At the r²SCAN level, L12 ScRh3 shows a unit cell volume (Z = 1) of 59.12 Å³ and a volume per atom of 14.78 Å³.
According to HSE06, Rb5Ti4O6F9 (space group C2/m) has a conventional cell volume (96 atoms) of 1418 Å³.
According to r2SCAN+D3(BJ), In4GaN4Sb (space group R3m) has a unit cell volume (hexagonal axes, Z = 3) of 530.9 Å³.
At the GGA-PBE level, Mn6PbGeC2 (space group P4/mmm) shows a cell volume V (Z = 1) of 117.0 Å³.
According to r²SCAN, SrMgGe2 (space group Pnma) has a unit cell volume of 767.7 Å³, a number of formula units Z of 8 and a volume per atom of 23.99 Å³.
At the r2SCAN+rVV10 level, Th2HgTe (space group Fm-3m) shows a unit cell volume of 448.6 Å³ and a number of atoms in the cell of 16.
According to SevenNet-0 (machine-learned potential), Hg2CdSn2S5 (space group R3m) has a unit cell volume (hexagonal axes) of 712.3 Å³, a number of atoms in the cell of 30 and a volume per atom of 23.74 Å³.
At the r2SCAN+SOC level, BaSr (space group P63/mmc) shows a volume of the unit cell of 243.7 Å³, a number of formula units Z of 2 and a volume per atom of 60.92 Å³.
According to GAM, AuInGeS4 (space group I-4) has a conventional cell volume (14 atoms) of 364.2 Å³ and a volume per atom of 26.02 Å³.
At the PET-OMat-S (machine-learned potential) level, CdHgSeTe (space group P3m1) shows a conventional cell volume (8 atoms) of 267.9 Å³.
According to GGA-PBE, Fe2Co3Ni (space group P3m1) has a cell volume V of 67.71 Å³, a number of atoms in the cell of 6 and a volume per atom of 11.28 Å³.
At the r²SCAN level, Ba3MgNp2O9 (space group P-3m1) shows a cell volume (Z = 1) of 231.9 Å³ and a volume per atom of 15.46 Å³.
At the r²SCAN level, NbCuSe2 (space group P63mc) shows a unit cell volume (8 atoms) of 150.8 Å³.
According to r²SCAN, LaFeAl2O6 (space group P4/mmm) (remark: not the ground state) has a volume of the unit cell of 101.1 Å³ and a number of atoms in the cell of 10.
At the LDA level, Ge2Sb2Te5 (space group Cm) shows a conventional cell volume of 536.0 Å³, a number of atoms in the cell of 18 and a volume per atom of 29.78 Å³.
At the MACE-MPA-0 (machine-learned potential) level, NiPdSi2 (space group Pmn21) shows a unit-cell volume (Z = 2) of 107.9 Å³ and a volume per atom of 13.48 Å³.
At the PET-OMat-S (machine-learned potential) level, WCo4 (space group I4/m) shows a unit-cell volume (10 atoms) of 115.5 Å³ and a volume per atom of 11.55 Å³.
According to LDA, Al4As3Sb (space group Pmm2) has a cell volume V of 190.1 Å³ and a number of formula units Z of 1.
At the GFN1-xTB (tight binding) level, ordered Sn0.125Si0.375Ge0.5 (space group Amm2) shows a unit cell volume (16 atoms) of 293.9 Å³ and a volume per atom of 18.37 Å³.
According to r²SCAN, HfGeSi (space group Cmcm) has a unit cell volume (12 atoms) of 203.9 Å³.
According to r²SCAN, In2Al3As4Sb (space group Cm) has a unit cell volume of 522.9 Å³ and a number of formula units Z of 2.
According to r²SCAN, FeRh2Se4 (space group P-1) has a cell volume of 133.6 Å³ and a number of atoms in the cell of 7.
At the LDA level, PbZrS2F2 (space group P4mm) shows a unit-cell volume (6 atoms) of 96.44 Å³ and a volume per atom of 16.07 Å³.
According to rMS-RPBEl, CdAsS2Br (space group C2/m) (remark: doubtful: it relaxed to a cell whose proportions differ from the given one's by over 8%) has a unit cell volume of 562.0 Å³ and a number of atoms in the cell of 20.
At the r²SCAN level, Mg2Ag5In (space group Pbam) shows a conventional cell volume of 290.6 Å³ and a number of atoms in the cell of 16.
According to r²SCAN, InGaO3 (space group R3m) has a volume of the conventional unit cell (hexagonal axes) of 172.7 Å³ and a number of formula units Z of 3.
According to HSE06, In3AlN2As2 (space group C2) has a unit cell volume of 309.6 Å³ and a number of formula units Z of 2.
According to GGA-PBE, KAsO3 (space group Fd-3m) has a unit cell volume of 1025 Å³ and a number of atoms in the cell of 80.
According to r2SCAN+U, Ca5Ti5Ge2F38 (space group P-1) has a conventional cell volume of 778.0 Å³ and a number of atoms in the cell of 50.
At the r2SCAN+rVV10 level, RbScGeS4 (space group P21/m) shows a cell volume of 344.4 Å³ and a number of formula units Z of 2.
According to r2SCAN+rVV10, CuAuO(SeO3) (space group P-1) has a volume of the unit cell (14 atoms) of 196.3 Å³.
According to PET-OMat-S (machine-learned potential), Li2MgZnN2 (space group R3m) has a conventional cell volume (hexagonal axes) of 183.6 Å³, a number of formula units Z of 3 and a volume per atom of 10.20 Å³.